{"compound": "monolayer BiOBr contacted by Ru(10-10)", "method": "r2SCAN+rVV10", "unrelaxed W_sep [J/m²]": 0.746, "interlayer distance [Å]": 2.488, "WF of the contact [eV]": 4.848, "sheet-induced vacuum level shift [eV]": -0.461}
{"compound": "monolayer MoSe2 contacted by Re(10-10)", "method": "r2SCAN+rVV10", "unrelaxed W_sep [J/m²]": 1.50, "interlayer distance [Å]": 2.38, "WF of the contact [eV]": 4.85, "sheet-induced vacuum level shift [eV]": -0.361}
{"compound": "monolayer ZrSe2 contacted by NiSi2(111)", "method": "r2SCAN+rVV10", "unrelaxed W_sep [J/m²]": 0.709, "interlayer distance [Å]": 2.55, "WF of the contact [eV]": 4.74}
{"compound": "monolayer PtSe2 contacted by Ir(100)", "method": "r2SCAN+rVV10", "unrelaxed W_sep [J/m²]": 1.873, "interlayer distance [Å]": 2.247, "WF of the contact [eV]": 5.758, "sheet-induced vacuum level shift [eV]": -0.697}